| Compound | Symmetry | Method | Result |
|---|---|---|---|
| SrMoF₆ | #149 | DFT (r2SCAN) | unit cell volume 134.8 Å³; number of atoms in the cell 8 |
| Pb2TiSnO6 | Fm-3m | DFT (LDA) | cell volume V (Z = 4) 497.0 Å³ |
| Ca₆Mg₂O | #225 | DFT (r2SCAN) | cell volume (Z = 4) 1074 Å³ |
| K₂SiN₂ | #72 | hybrid DFT (HSE06) | unit cell volume (Z = 4) 334.2 Å³ |